Cu2YbLa3O8 [P4mm] / DFT-r2SCAN / E(VB) − E(VB−1) in the spin channel of the valence-band maximum: 0.06 eV